Calculated properties

Compound	Symmetry	Functional	Remark	Result
Pt2InBi	P-6m2	r2SCAN meta-GGA	-	conventional cell volume (4 atoms) 86.20 Å³
chalcopyrite silver gallium selenide	-	r2SCAN meta-GGA	-	unit cell volume (16 atoms) 397.7 Å³; volume per atom 24.86 Å³
tetravanadium heptoxide	P-1	optB88-vdW	-	unit-cell volume 222.4 Å³; number of atoms in the cell 22; volume per atom 10.11 Å³
Mg3CdSe4	P-43m	r2SCAN+rVV10	-	cell volume V 212.8 Å³; number of formula units Z 1
Ga2PN	R3m	GGA-PBEsol	-	conventional cell volume (hexagonal axes, Z = 3) 190.0 Å³
titanium monohydride	Cccm	r2SCAN meta-GGA	-	unit cell volume (Z = 12) 235.7 Å³
rutile tungsten dioxide	P42/mnm	GGA-PBEsol	doubtful	unit cell volume (6 atoms) 65.63 Å³; volume per atom 10.94 Å³
lanthanum oxyselenide	I4/mmm	r2SCAN+rVV10	-	unit-cell volume 203.8 Å³; number of formula units Z 2
indium arsenide	P4/nmm	PBE+D3(BJ)	-	unit cell volume (4 atoms) 93.73 Å³
Si5CSn4	R3m	GFN1-xTB (tight binding)	-	volume of the conventional unit cell (hexagonal axes) 687.5 Å³; number of atoms in the cell 30
VWP2	P63/mmc	r2SCAN meta-GGA	-	volume of the conventional unit cell (8 atoms) 110.9 Å³
SnCd4SeTe4	R3m	r2SCAN50	-	unit cell volume (hexagonal axes, 30 atoms) 1048 Å³